Crystal; Space group; System; measured; Method; Remark; Result
Sr2HfPtO6; Fm-3m; under 5 GPa; -; DD-RSH-CAM; -; "E_onset (α = 10 μm⁻¹) 6.326 eV; optical reflectance for 589 nm light 11.57 %; refractive index at a wavelength of 589 nm 2.031; imaginary refractive index (589 nm) 0.000; refractive index at a wavelength of 193 nm 2.543; imaginary refractive index (193 nm) 0.190"
TlTcO3; Pm-3m; j: 0.1, double counting: following, bands: pbesol, kelvin: 600; -; PBEsol+DMFT at 600 K with J = 0.1 eV; -; relative DMFT spectral weight of the magnetic ions at the poorer gap edge (taken as 0 for no gap or a gap set by a wide band) 0.00 %
K2FeO6I; Fm-3m; neutral missing Fe atom, 40-atom supercell; -; PBEsol+DMFT; not the ground state; "largest lasting magnetic moment of any d shell in the paramagnetic regime 4.083 μ_B; max. instantaneous d moment 4.198 μ_B"
monoclinic ZrO2; P21/c; Ge on Zr's site next to Nb on Zr's site; -; r²SCAN; -; E_rel (lowest found at r = 4.56 Å, q = +1, zero at the nearest pair) 0.22 eV
hexagonal Hf2S (0001)/rhombohedral KHoS2 (10-14) Schottky contact, fit 2; -; -; -; r²SCAN+rVV10 with HSE06 band edges; "this method failed a lab check: a barrier's change between two metals on one substrate; 4f levels left out"; "electron Schottky barrier 0.343 eV; hole Schottky barrier 2.84 eV"
Bi6FeNb3O18; P1; -; -; r²SCAN+U; -; electron band mass 5.50 m_0
DyMg2In3; Cmmm; -; -; r²SCAN; -; "G 37 GPa; Young's modulus of elasticity 91 GPa"
Nb2Co2Ga; P4/mbm; -; -; r²SCAN; -; "nearest-neighbour Nb–Co distance 2.47 Å; nearest-neighbour Co–Ga distance 2.68 Å"
WCoCu; Imm2; -; -; r²SCAN; -; lowest zone-center optical phonon frequency (negative if imaginary) 133.7 cm⁻¹
Na2Ge2Se5; Pna21; -; Na2Ge2Se5 (orthorhombic, first modification): density = 4 g/cm³ (experimental density); r²SCAN+rVV10; -; "formation energy relative to the convex hull 0.0 meV per atom; cohesive energy (E_coh) 3.36 eV atom⁻¹; mass density 4.11 g/cc"
La2Cu6Si3; P-62m; -; -; r²SCAN; -; "elastic constant C11 152 GPa; elastic constant C12 76.3 GPa; elastic constant C13 71.4 GPa; elastic constant C33 157 GPa; elastic constant C44 33.5 GPa"
YAlO3; Pnma; Mg-on-Y substitution, Δμ at the growth limit of lowest defect ΔHf; -; r²SCAN with HSE06 band edges; -; "defect formation energy ΔHD,q (q = +1, EF = EV) 1.90 eV; defect formation energy ΔHD,q (q = 0, EF = EV) 2.35 eV; defect formation energy ΔHD,q (q = -1, EF = EV) 3.47 eV"
Gd3Y13O24(001); C2; YO3 termination above 2 Y, from the bulk band edges; -; r²SCAN; -; valence band maximum below the vacuum level 5.0 eV
zeta-Nb4C3; -; -; -; DFT-LDA; -; mean atomic volume 12 Å³ per atom
Nb12VAl3; Pmmm; -; -; r²SCAN; -; "EFG tensor eigenvalue Vzz for V -0.54 ×10²¹ V/m²; EFG asymmetry parameter η at the V site 0.21; abs(CQ) for V 0.674 MHz; highest zero-field quadrupole resonance frequency of the V nuclei 0.144 MHz"
LiNbCoAl; F-43m; -; -; r²SCAN; -; "formation energy relative to the convex hull 25 meV per atom; cohesive energy (E_coh) 4.39 eV atom⁻¹; mass density 5.95 g/cc"